- β-InSe, Se vacancy (VSe): r²SCAN+rVV10 with HSE06 band edges transition level above valence band (0/-1) 1.12 eV, transition level below conduction band (0/-1) 0.08 eV
- Fe<sub>2</sub>TiO<sub>4</sub> (P2<sub>1</sub>): r²SCAN+U largest spin moment within a sphere 3.38 μB, best other order less best altermagnet -9.3 meV per magnetic atom; vs measured: Fe2TiO4 (phase not stated): ordered moment 4.2 μB (for Fe, 4.2 K)